Formula & Symmetry & Theory & Result \\
\hline
Ir₅Ni₄ & I4/mmm & DFT-r2SCAN & unit cell volume (18 atoms) 232.9 Å³; volume per atom 12.94 Å³ \\
TiMo2Sb & Ama2 & DFT-r2SCAN & unit cell volume (16 atoms) 264.3 Å³; volume per atom 16.52 Å³ \\